r2SCAN+rVV10 predicts that Zn₂Sc₂S₅ (Cm, monoclinic) has a unit cell volume of 2193 Å³, a number of atoms in the cell of 108 and a volume per atom of 20.31 Å³. PET-OMat-S (machine-learned potential) gives HfTi₂ZrN₄ (P2/m, monoclinic) a unit cell volume of 86.49 Å³, a number of formula units Z of 1 and a volume per atom of 10.81 Å³. r²SCAN gives Ta₆BSi₂ (P-62m, hexagonal) a unit cell volume of 138.1 Å³, a number of atoms in the cell of 9 and a volume per atom of 15.34 Å³. r²SCAN gives Mg₂YFe₂ (I4/mmm, tetragonal) a unit cell volume of 198.1 Å³, a number of formula units Z of 2 and a volume per atom of 19.81 Å³. r2SCAN+rVV10 predicts that AgCuPtS₂ (P2, monoclinic) has a unit cell volume (Z = 16) of 1393 Å³. PBE predicts that InCl₃ (indium trichloride) (C2/m, monoclinic) has a unit cell volume of 514.4 Å³, a number of formula units Z of 4 and a volume per atom of 32.15 Å³. rev-vdW-DF2 gives BiSeBr (bismuth selenide bromide) (P2₁/m, monoclinic) a unit cell volume of 191.4 Å³ and a number of formula units Z of 2. LDA gives Rb3YCl6 (R-3) a unit cell volume (hexagonal axes, 30 atoms) of 957.1 Å³. r²SCAN gives VRh₄Zn₂Ga (P4/mmm, tetragonal) a unit cell volume (Z = 1) of 106.6 Å³. HSE06 predicts that Sn3Si4C3 (Cm) has a unit cell volume (20 atoms) of 325.3 Å³ and a volume per atom of 16.26 Å³. rev-vdW-DF2 gives Sn2S3Te (P3m1) a unit cell volume of 151.1 Å³, a number of formula units Z of 1 and a volume per atom of 25.18 Å³. PET-OMat-S (machine-learned potential) predicts that NbSi₃C₄ (P3m1, trigonal) has a unit cell volume of 91.75 Å³ and a number of atoms in the cell of 8. r²SCAN gives Ba2NiGa (Cmcm) a unit cell volume (Z = 4) of 605.8 Å³. r²SCAN predicts that LiRaLaTeO₆ (F-43m, cubic) has a unit cell volume of 529.6 Å³ and a number of atoms in the cell of 40. r²SCAN predicts that SrNiIrSn₂ (P4/nmm, tetragonal) has a unit cell volume of 217.9 Å³ and a number of formula units Z of 2. r2SCAN+rVV10 predicts that Sn2Te2S (C2/m) has a unit cell volume (10 atoms) of 287.3 Å³. PBEsol predicts that Co₄GeSi₃ (R3, rhombohedral) has a unit cell volume (hexagonal axes) of 261.4 Å³, a number of formula units Z of 3 and a volume per atom of 10.89 Å³. PBEsol predicts that Zr₂CN (P4/mmm, tetragonal) has a unit cell volume (4 atoms) of 49.10 Å³ and a volume per atom of 12.27 Å³. LDA gives MgHg₃SSe₃ (P3m1, trigonal) a unit cell volume of 209.9 Å³ and a number of formula units Z of 1. HSE06 predicts that Mg₃HgTe₄ (P-43m, cubic) has a unit cell volume of 272.7 Å³, a number of formula units Z of 1 and a volume per atom of 34.09 Å³. PBE+D3(BJ) predicts that HgMg₂SeTe₂ (P3m1, trigonal) has a unit cell volume (6 atoms) of 190.0 Å³. r²SCAN predicts that MgPbSn₂Te₄ (P2/m, monoclinic) has a unit cell volume of 253.5 Å³, a number of formula units Z of 1 and a volume per atom of 31.69 Å³. r²SCAN gives CrRu (Cmcm) a unit cell volume (Z = 8) of 217.4 Å³. PBE gives Zr3Nb3SnSb (R3) a unit cell volume (hexagonal axes, Z = 3) of 497.4 Å³.